First-principles data

With PBEsol+DMFT, we obtain for Mn₂MoN (R3̄m, No. 166) (remark: not the ground state) a coefficient of the T-linear term in the electronic heat capacity of 71.84 mJ/(mol K²). Calculations on TiPtAl (P6₃/mmc, No. 194) with PBEsol+DMFT yield a coefficient of the T-linear term in the electronic heat capacity of 6.066 mJ/(mol K²). Calculations on Ho₆Ni₂Ga (Immm, No. 71) with DFT (r2SCAN) yield an energy above the convex hull of 2 meV per atom, a density of states at the Fermi level of 0.80 per eV per atom, a bare electronic specific heat coefficient γ of 17.01 mJ/(mol K²) and a ρ of 9.14 g cm⁻³. With DFT (r2SCAN), we obtain for TaFeRhZn (F4̄3m, No. 216) an energy above the convex hull of 98 meV per atom, a cohesion energy of 5.16 eV per atom, a density of states at the Fermi level of 0.61 per eV per atom, a bare electronic specific heat coefficient γ of 5.80 mJ/(mol K²), a ρ of 12.06 g cm⁻³ and a formation enthalpy with spin-orbit coupling of -0.281 eV per atom. With DFT (r2SCAN), we obtain for indium vanadate (InVO₄) (Cmcm, No. 63) a direction-averaged CLTE at 300 K of 5.657 ppm/K, a Grüneisen coefficient at a temperature of 300 K of 0.612, a Cp(300 K) of 110.10 J/(mol K) and an entropy at 298.15 K of 114.06 J/(mol K). Calculations on C₆H₄Cl₂MnN₂ (P2₁/c, No. 14) with r²SCAN+rVV10 yield a vibrational entropy at 50 K of 34 J/(mol K), a vibrational entropy at 100 K of 90 J/(mol K), a vibrational entropy at 200 K of 177 J/(mol K), a vibrational entropy at 298 K of 244 J/(mol K), a vibrational entropy at 600 K of 402 J/(mol K) and a vibrational entropy at 1000 K of 549 J/(mol K). With DFT (r2SCAN), we obtain for Sr₂Al₇Ge (P4mm, No. 99) an energy above the convex hull of 34 meV per atom, a cohesion energy of 3.55 eV per atom, a density of states at the Fermi level of 0.31 per eV per atom, a bare electronic specific heat coefficient γ of 7.4 mJ/(mol K²) and a ρ of 3.30 g cm⁻³. Calculations on La₃Pt₄Zn₄ (Immm, No. 71) with DFT (r2SCAN) yield an equilibrium volume at 300 K of 20.66 A^3/atom, a mass density at 300 K of 10.66 g cm⁻³, a bulk modulus without zero-point or thermal effects of 101 GPa, a B(0 K) of 100 GPa, a B(300 K) of 96 GPa and an isobaric heat capacity at 300 K of 277 J/(mol K). With DFT (r2SCAN), we obtain for Sr₂PdPtO₆ (R3̄, No. 148) a CV,m at 50 K of 50 J/(mol K), a CV,m at 100 K of 108 J/(mol K), a CV,m at 200 K of 171 J/(mol K), a CV,m at 298 K of 204 J/(mol K), a CV,m at 600 K of 236 J/(mol K) and a CV,m at 1000 K of 244 J/(mol K). Calculations on SrTaGe₃ (P6₃/mmc, No. 194) with DFT (r2SCAN) yield an energy above the convex hull of 46 meV per atom, a cohesion energy of 4.71 eV per atom, a density of states at the Fermi level of 0.24 per eV per atom, a bare electronic specific heat coefficient γ of 2.85 mJ/(mol K²), a ρ of 7.67 g cm⁻³ and a formation enthalpy with spin-orbit coupling of -0.433 eV per atom. Calculations on a Mg₂Sc₂Co(001) slab (I4/mmm, No. 139) (10.0 Å thick film) with PBEsol+DMFT yield a coefficient of the T-linear term in the electronic heat capacity of 9.585 mJ/(mol K²). Calculations on HfTi₄In₃ (P4/mmm, No. 123) with DFT (r2SCAN) yield an energy above the convex hull of 25 meV per atom, a cohesion energy of 4.25 eV per atom, a density of states at the Fermi level of 0.64 per eV per atom, a bare electronic specific heat coefficient γ of 12.08 mJ/(mol K²), a ρ of 7.64 g cm⁻³ and a formation enthalpy with spin-orbit coupling of -0.215 eV per atom.